1. ZrReSeTe3 in P3m1: rVV10 unit-cell volume 166.1 Å³, number of formula units Z 1, volume per atom 27.69 Å³